Computed values

According to PET-OMat-S (machine-learned potential), Ir6Zn3ZrAl2 (Immm) (under biaxial strain of +1.5% in the (100) plane, other dimensions fixed) has a lowest optical phonon frequency at Γ (imaginary shown as negative) of 76.52 cm-1.

According to HSE06, a silicon-on-lanthanum substitution adjacent to a strontium-on-lanthanum substitution in hexagonal La2O3 (remark: the host may rearrange around Si_La–Sr_La(+2); the host may rearrange around Sr_La(+1)) has an association energy (positive = bound) for Si_La⁺ + Sr_La⁺ -> (Si_La–Sr_La)²⁺ of 0.84 eV.

According to r2SCAN+rVV10, La8SnSb3Te4 (R-3m) has a bulk modulus K of 57 GPa.

According to r2SCAN+U, AgZnCrF6 (P-31c) has a mean Ag on-site force constant of 53 N/m, a mean Zn on-site force constant of 175 N/m, a mean Cr on-site force constant of 455 N/m and a mean F on-site force constant of 124 N/m.

According to PBE0, a tin-on-phosphorus substitution in Zn2MnPN4 (Fmm2) (site fraction 1/4) has a calculated HOMO-LUMO energy gap ΔEHL of 0.000 eV.

According to LDA, ScNiCr2O6 (R3) (remark: not the ground state) has a density of states within about 0.2 eV of the Fermi energy of 0.572 states/eV per atom, a spin polarization P close to the Fermi level of 96.76 % and a largest single-site spin moment (m_max) of 2.441 μB.

At the r2SCAN level, TlAlF4 (C2/c) shows a 44 component of the elastic stiffness tensor in Voigt notation of 55.8 GPa, a 55 component of the elastic stiffness tensor in Voigt notation of 21.8 GPa, a 66 component of the elastic stiffness tensor in Voigt notation of 28.6 GPa, a 15 component of the elastic stiffness tensor in Voigt notation of 8.3 GPa, a 25 component of the elastic stiffness tensor in Voigt notation of 1.1 GPa and a 35 component of the elastic stiffness tensor in Voigt notation of -10.1 GPa.

At the rSCAN level, Hg3ZnS2Te2 (Pmm2) (remark: doubtful: it includes the strain energy of another functional's geometry) shows an E_form of -0.30 eV/atom.

According to BEEF-vdW, Ti6CuAlGa (P-6) has a volume of 16.4 Å³/atom.

According to r2SCAN with HSE06 band edges, a lithium-on-magnesium substitution in SrMgGe (Pnma) has an acceptor level (0/-) above Ev of 0.01 eV and an acceptor level (0/-) below Ec of 0.38 eV.

At the r2SCAN level, a (10-10) slab of hexagonal InGaO3 (P63/mmc) shows a valence band maximum below the vacuum level of 6.18 eV.

According to r2SCAN, Sc2GaSn (P21/m) has an electron occupation of the 3d subshell per scandium atom of 1.8, an occupied Sc 3d band centre relative to EF of -1.45 eV, an electron occupation of the 4s subshell per gallium atom of 1.2, an occupied Ga 4s band centre relative to EF of -6.35 eV, an electron occupation of the 4p subshell per gallium atom of 2.6 and an occupied Ga 4p band centre relative to EF of -2.32 eV.

According to HSE06 + spin-orbit coupling, electrons in Bi2Ge3O9 (P63/m) has a thermoelectric power (TEP) at 900 K with doping of 1e+18 per cubic centimetre of -707 uV/K, a thermoelectric power (TEP) at 900 K with doping of 1e+19 per cubic centimetre of -509 uV/K, a thermoelectric power (TEP) at 900 K with doping of 1e+20 per cubic centimetre of -313 uV/K and a thermoelectric power (TEP) at 900 K with doping of 1e+21 per cubic centimetre of -130 uV/K.

According to HSE06, Ba3PbRhO6 (R-3c) has a calculated E_gap with SO coupling of 0.00 eV.

At the r2SCAN level, CaMg2BiN (P4/mmm) shows a density of states at the Fermi energy of 0.001 per eV per atom.

At the HSE06 level, Er3ScS6 (P21/m) (remark: 4f levels left out) shows a calculated bandgap of 1.82 eV.

At the r2SCAN level, Mn2RhSe4 (Cm) (for T = 600 K) (remark: metallic, and in good metals electrons carry most of the heat; the lattice part leaves out scattering by electrons, so may be too high) shows a κL along a in a single 100 nm grain of 0.71 W m⁻¹ K⁻¹, a κL along b in a single 100 nm grain of 1.2 W m⁻¹ K⁻¹ and a κL along c in a single 100 nm grain of 0.78 W m⁻¹ K⁻¹.

At the r2SCAN level, SrHf4(AsO4)6 (R-3) shows an electron density-of-states effective mass of 0.58 m_0, a Nc at 300 K of 1.1e+19 per cm³, an energy difference between the first and second conduction bands of 0.45 eV, a hole mass of 28 m_0, a valence band DOS mass of 22 m_0 and an effective density of states in the valence band at 300 K of 2.7e+21 per cm³.

According to PET-OMAD-S (machine-learned potential), V2TaNbC4 (Pmmm) has an arithmetic mean of the Voigt and Reuss shear moduli of 145.3 GPa, a Hill Young's modulus EH of 372.4 GPa, a Poisson's ratio (Hill) of 0.282, a polycrystalline longitudinal elastic wave velocity vl of 7.376 km/s, a transverse wave speed cT in a polycrystalline solid of 4.065 km/s and an elastic Debye temperature θD of 625.9 K.

According to r2SCAN, Ca2Pd2Zn15 (R-3m) has an ε2 at 3 eV excluding the intraband (Drude) term of 10 and an ε2 at 5 eV excluding the intraband (Drude) term of 5.3.

According to HSE06, Zn2SnGeSb4 (I-4) has a volume of 30.1 Å³/atom.

According to r2SCAN+U, scaled to measurement, Ca4Al6O13 (I-43m) (ion: Mn2+, site: Al) has a photoluminescence (PL) emission energy of divalent manganese from r2SCAN with a Hubbard U correction of 2.318 eV.

According to r2SCAN+rVV10, Mn6SiPo4 (I4/mmm) has an E_form of -0.27 eV/atom.

According to r2SCAN+U+rVV10, AgNiCl4 (P2/m) has an electron effective mass parallel to the layers of 1.3 m_0, an electron density-of-states effective mass of 4.5 m_0, a Nc at 300 K of 2.4e+20 per cm³, a spacing of the two lowest conduction bands in the spin channel of the CBM of 2.67 eV, a hole mass of 1.6 m_0 and an effective hole mass in the layer plane of 1.1 m_0.